DFT results

When NaBa2La4Zn14Al6 in I4/mmm is calculated with r2SCAN+rVV10, the conventional cell volume is 1192 Å³ and the number of formula units Z is 2.
When Ga2AlN2P in P3m1 is calculated with r2SCAN, the conventional cell volume is 82.82 Å³ and the number of formula units Z is 1.
When monoclinic Ag2BaGeSe2S2 in C2 is calculated with r2SCAN+rVV10, the conventional cell volume (Z = 2) is 397.6 Å³ and the volume per atom is 24.85 Å³.
When orthorhombic TbCN2F in Cmcm is calculated with r2SCAN, the conventional cell volume (20 atoms) is 236.2 Å³ and the volume per atom is 11.81 Å³.
We ran r2SCAN on PtPd2Zn6 in C2/m and found that its conventional cell volume is 252.2 Å³ and its number of formula units Z is 2.
When 2H-AlAgO2 is calculated with CHGNet 0.3.0 (machine-learned potential), the conventional cell volume (8 atoms) is 91.28 Å³ and the volume per atom is 11.41 Å³.
When trigonal ordered InSe0.5S0.5 in P-3m1 is calculated with RPBE+D3, the conventional cell volume (8 atoms) is 229.3 Å³ and the volume per atom is 28.66 Å³.
We ran r2SCAN on monoclinic NiFe2Rh6Ti3 in C2/m (remark: doubtful) and found that its conventional cell volume is 328.6 Å³ and its number of atoms in the cell is 24.
When LiHgPS4 in I-4 is calculated with HSE06, the conventional cell volume is 332.3 Å³, the number of formula units Z is 2 and the volume per atom is 23.74 Å³.
We ran PBE+D3(BJ) on SnO in Pmn21 and found that its conventional cell volume (Z = 2) is 74.02 Å³.
When orthorhombic TiBaO3 in Amm2 is calculated with PBE, the conventional cell volume (10 atoms) is 135.5 Å³.
We ran r2SCAN+U on Na3Ba2UO6 in C2/m and found that its conventional cell volume is 410.9 Å³ and its number of formula units Z is 2.
We ran MACE-MPA-0 (machine-learned potential) on Ge3Si11C2 in Cm and found that its conventional cell volume is 577.1 Å³, its number of formula units Z is 2 and its volume per atom is 18.03 Å³.
We ran PET-OMat-S (machine-learned potential) on GaAs in P63/mmc and found that its conventional cell volume (4 atoms) is 78.73 Å³.
We ran r2SCAN+U on CaHoV2O6 in P21 and found that its conventional cell volume (Z = 2) is 219.0 Å³.
We ran PBEsol on rhombohedral LiBrI6 in R-3m and found that its conventional cell volume (hexagonal axes) is 1052 Å³ and its number of formula units Z is 3.
When cubic Zn4S3O in P-43m is calculated with SevenNet-l3i5 (machine-learned potential), the conventional cell volume is 143.8 Å³ and the number of formula units Z is 1.
When monoclinic Ga3SiCN3 in Pm is calculated with r2SCAN, the conventional cell volume is 88.56 Å³ and the number of atoms in the cell is 8.
When tetragonal Sn2Ti in I4/mcm is calculated with PET-OMat-S (machine-learned potential), the conventional cell volume (Z = 4) is 273.8 Å³.
When layered LiCoO2 in R-3m is calculated with PBEsol, the conventional cell volume (hexagonal axes, 12 atoms) is 94.70 Å³.
When tetragonal Mn4Fe in I4/m is calculated with MEAM (force field), the conventional cell volume is 123.5 Å³, the number of atoms in the cell is 10 and the volume per atom is 12.35 Å³.
When orthorhombic SbSCl in Pnma is calculated with PET-MAD-S 1.6+D3(BJ) (machine-learned potential), the conventional cell volume (12 atoms) is 303.8 Å³.
When B2 LuIr in Pm-3m is calculated with PBE0, the conventional cell volume is 37.36 Å³ and the number of atoms in the cell is 2.
When trigonal Al3As2Sb in P3m1 is calculated with PBEsol, the conventional cell volume (Z = 1) is 149.8 Å³ and the volume per atom is 24.97 Å³.
We ran PW91 on L12 SnPt3 and found that its conventional cell volume is 67.46 Å³ and its number of atoms in the cell is 4.
We ran rev-vdW-DF2 on trigonal VWSe3Te in P3m1 and found that its conventional cell volume (Z = 2) is 258.0 Å³.
When monoclinic Fe5B2 in C2/c is calculated with SevenNet-l3i5 (machine-learned potential), the conventional cell volume is 269.2 Å³, the number of atoms in the cell is 28 and the volume per atom is 9.615 Å³.
When triclinic Nb2Te2I3Cl3 in P-1 is calculated with r2SCAN+D4, the conventional cell volume is 659.4 Å³ and the number of formula units Z is 2.
When cubic Rh2Nb in Fd-3m is calculated with LDA, the conventional cell volume is 358.9 Å³ and the number of formula units Z is 8.
When tetragonal SnPdBaSi2 in I4mm is calculated with LAK, the conventional cell volume is 234.9 Å³ and the number of formula units Z is 2.
When cubic NiCu3 in Pm-3m is calculated with PBE, the conventional cell volume (4 atoms) is 46.38 Å³.
When tetragonal GaCsS2 in I4/mcm is calculated with PBEsol, the conventional cell volume is 431.5 Å³ and the number of formula units Z is 4.